formula; symmetry; case; method; remark; max. stable charge state [e]
monoclinic ZrO2; P21/c; Hf on Zr's site next to Si on Zr's site; HSE06; shallow levels aren't counted; 1
zinc-blende InP; F-43m; O on P's site next to S on P's site; HSE06; shallow levels aren't counted; 2